First-principles data

When D022 TaPd3 (I4/mmm) is calculated with PET-MAD-S 1.6 (machine-learned potential), the cell volume V (Z = 2) is 121.4 Å³.
When In4Se3 (Pnma) is calculated with DFT-r2SCAN, the cell volume V (Z = 4) is 891.0 Å³.
When TaMoW2 (Fm-3m) is calculated with DFT-PBEsol, the volume of the unit cell (Z = 4) is 255.3 Å³ and the volume per atom is 15.96 Å³.
When In26AsN27 (F-43m) is calculated with r2SCANh, the conventional cell volume is 3322 Å³ and the number of formula units Z is 4.
When Ti3In (Pm-3m) is calculated with r2SCAN+SOC, the volume of the unit cell is 71.65 Å³ and the number of atoms in the cell is 4.
When RbTe (Pbam) is calculated with DFT-r2SCAN, the unit cell volume is 322.2 Å³, the number of atoms in the cell is 8 and the volume per atom is 40.27 Å³.
When HfTe3 (P21/m) is calculated with r2SCAN+rVV10, the unit cell volume is 232.9 Å³ and the number of atoms in the cell is 8.
We ran PBE+D3(BJ) on InGaS2 (R3m) and found that its cell volume V (hexagonal axes) is 282.9 Å³, its number of formula units Z is 3 and its volume per atom is 23.57 Å³.
When MnSbS2Cl (Pnma) is calculated with r2SCAN+rVV10, the conventional cell volume is 435.2 Å³, the number of formula units Z is 4 and the volume per atom is 21.76 Å³.
When WRu3Ga2 (P4/mmm) is calculated with PET-MAD-S 1.6 (machine-learned potential), the volume of the unit cell is 83.67 Å³ and the number of atoms in the cell is 6.
When AgGa4AlSe8 (P-42m) is calculated with DFT-PBEsol, the unit-cell volume is 338.5 Å³, the number of formula units Z is 1 and the volume per atom is 24.18 Å³.
We ran DFT-r2SCAN on Ga2Al3SeI9 (R-3) and found that its unit-cell volume (hexagonal axes) is 3751 Å³, its number of atoms in the cell is 90 and its volume per atom is 41.68 Å³.
We ran PET-OMat-S (machine-learned potential) on Co3CuAl4 (Pmmm) and found that its cell volume (Z = 1) is 96.02 Å³.
We ran DFT-r2SCAN on Re6RuC (P-6m2) and found that its unit cell volume (Z = 1) is 107.0 Å³.
When TaNbGa2 (Pm) is calculated with DFT-HSE06, the cell volume V is 65.23 Å³ and the number of atoms in the cell is 4.
When Cr9C7N2 (Amm2) is calculated with DFT-r2SCAN, the volume of the conventional unit cell is 291.6 Å³ and the number of atoms in the cell is 36.
We ran DFT-PBEsol on FrCsAgInCl6 (F-43m) and found that its volume of the conventional unit cell (40 atoms) is 1128 Å³ and its volume per atom is 28.19 Å³.
We ran r2SCAN+rVV10 on MnI2·2H2O (Pmmm) and found that its unit-cell volume is 200.9 Å³ and its number of atoms in the cell is 9.
When rock-salt BaSe (Fm-3m) is calculated with vdW-DF2, the volume of the conventional unit cell is 312.9 Å³ and the number of formula units Z is 4.
We ran r2SCAN+rVV10 on PbGeS2 (P21/c) and found that its unit cell volume is 379.5 Å³ and its number of atoms in the cell is 16.
When Sr3Ti2SnO9 (P4/mmm) is calculated with optB88-vdW, the volume of the unit cell is 191.6 Å³ and the number of formula units Z is 1.
When Fr3Bi (I4/mmm) is calculated with PET-MAD-S 1.6 (machine-learned potential), the unit cell volume is 465.4 Å³ and the number of formula units Z is 2.
When SrLa2TaAs5 (P21/m) is calculated with DFT-r2SCAN, the volume of the unit cell is 435.1 Å³ and the number of formula units Z is 2.
When Ti24Ge5N21 (R3m) is calculated with DFT-r2SCAN, the unit cell volume (hexagonal axes, 150 atoms) is 1611 Å³.
We ran DFT-HSE06 on Ga8Ti7RuO28 (P1) and found that its conventional cell volume (Z = 1) is 554.0 Å³.
When GdAlO3 (R-3c) is calculated with DFT-r2SCAN, the unit cell volume (hexagonal axes) is 308.7 Å³ and the number of atoms in the cell is 30.
When MnPt2Ni9 (P4/mmm) is calculated with DFT-PBE, the volume of the unit cell (12 atoms) is 143.5 Å³.
When Y2ScInN4 (Cm) is calculated with DFT-PBE, the conventional cell volume is 217.1 Å³ and the number of formula units Z is 2.
We ran PBEsol+D3 on LaHCl2 (R3m) and found that its volume of the unit cell (hexagonal axes) is 253.6 Å³ and its number of formula units Z is 3.
We ran DFT-r2SCAN on Co5Pt4 (I4/mmm) and found that its unit cell volume (Z = 2) is 235.3 Å³.
When K2Ag3BH4 (P3) is calculated with r2SCAN+rVV10, the volume of the conventional unit cell (10 atoms) is 188.5 Å³.
When HgC3NH10I3 (P21/c) is calculated with r2SCAN+rVV10, the cell volume V is 1174 Å³ and the number of formula units Z is 4.